Calculated properties

CsRbW2O6F2 (P1); r²SCAN; net moment per formula unit 0.00 μB
LiMnTiF6 (P321); r²SCAN; net moment per formula unit 4.00 μB
orthorhombic PdNa₂S₂ (Cmc2₁, No. 36); optB86b-vdW; net moment per formula unit 0.00 μB
La6O6(O2)5 (C2/m); r2SCAN+rVV10 (remark: the magnetic order is undecided); net moment per formula unit 1.00 μB
monoclinic Cd₃SbI₃ (Pm, No. 6); r²SCAN; net moment per formula unit 0.00 μB
cubic Fe₄MgCa (F-43m, No. 216); r²SCAN; net moment per formula unit 9.93 μB
monoclinic Pr₂CaLi₂B₃ON₃Te₄ (C2, No. 5); r2SCAN+rVV10 (remark: 4f moments left out); net moment per formula unit 0.00 μB
trigonal Sc₂CuAgS₄ (P3m1, No. 156); HSEsol; net moment per formula unit 0.00 μB
dolomite calcium magnesium carbonate; HSE06; net moment per formula unit 0.00 μB
MnFeGe (P63/mmc); PBEsol+SOC (remark: other calculations of this phase find no net moment); net moment per formula unit 2.69 μB
tetragonal VSr₂KO₅ (I4/mcm, No. 140); r²SCAN; net moment per formula unit 0.00 μB
cubic TlLiRb₂F₆ (Fm-3m, No. 225); r²SCAN; net moment per formula unit 0.00 μB